Computed values

EuAl2Se4 in Cccm; r2SCAN+rVV10; unit cell volume: 725.2 Å³; number of atoms in the cell: 28
SnSi2 in I-4m2; GFN1-xTB (tight binding); cell volume: 301.6 Å³; number of formula units Z: 4
Mg2B3N3Te2 in P321; HSE06+D3; unit cell volume: 176.8 Å³; number of formula units Z: 1; volume per atom: 17.68 Å³
Sr5N2S2 in C2/m; DFT (LDA); unit cell volume (18 atoms): 427.0 Å³; volume per atom: 23.72 Å³
Pb3SnSe2Te2 in R3m; PET-MAD-S 1.6 (machine-learned potential); conventional cell volume (hexagonal axes, 24 atoms): 762.5 Å³; volume per atom: 31.77 Å³
Ag3P (silver phosphide) in Pmm2; DFT (LDA); cell volume V (Z = 1): 63.83 Å³
MnFe6Al5 in Cmmm; DFT-PBEsol; unit-cell volume: 271.2 Å³; number of formula units Z: 2
InGaAsBi in P-4m2; DFT-HSE06; unit cell volume (8 atoms): 241.1 Å³; volume per atom: 30.14 Å³
KB6 (potassium hexaboride) in Pm-3m; DFT-PBEsol; unit cell volume (7 atoms): 74.11 Å³
ErS (erbium monosulfide) in F-43m; PET-OMat-S (machine-learned potential); unit cell volume: 222.7 Å³; number of formula units Z: 4; volume per atom: 27.84 Å³
LaYNi2Ge4 in Amm2; PET-OMAD-S (machine-learned potential); volume of the unit cell (Z = 2): 288.3 Å³; volume per atom: 18.02 Å³
Ti6Mn3Al2Tl in Cmmm; DFT-PBEsol; volume of the conventional unit cell: 355.3 Å³; number of formula units Z: 2; volume per atom: 14.80 Å³